First-principles data

compound, symmetry, functional, volume of the unit cell (Z = 2) [Å³]
InPt4Cd3, I4/mmm, HSE12, 273.4